Q: What does GFN1-xTB (tight binding) give for cubic BAs (biaxially strained by +2% in the (001) plane)?
A: The average electron effective mass is 0.38 m₀.

Q: What does DFT-PBE give for tetragonal BGaP2 in No. 115?
A: The average electron effective mass is 0.26 m₀.

Q: What does DFT-PBE give for SrMoSe4 in I41/a?
A: The average electron effective mass is 0.75 m₀.

Q: What does PBE+D3(BJ) give for orthorhombic Sb2Se3 in No. 62 (+1.5% uniaxial deformation along [010], cell otherwise fixed) (remark: doubtful)?
A: The average electron effective mass is 0.26 m₀.
As measured, unstrained Sb2Se3 (Pnma) has an electron mass of 2.2 m_e.